Simulation summary

dilithium cuprate (space group Immm) / r2SCAN / modulus of rigidity 50 GPa / Young modulus 129 GPa
tetragonal SrNb4O6(001) on hexagonal KSnAs(10-10) / r²SCAN+rVV10 (remark: this method failed a lab check: work of separation) / interface separation energy 0.85 J/m2